Computed values

crystal	symmetry	functional	remark	net magnetic moment [μB/formula unit]
AlV₇₂Ge₂₃N₂₄	Fmm2	r2SCAN	the magnetic order is undecided	0.65
CsCu2NbTe4	C2	r²SCAN+rVV10	-	0.00
Cs2MoCl6	I4/mmm	r²SCAN+rVV10	-	0.00
NiMgO₂	R3̄m	PBE	other calculations of this phase find no net moment	2.0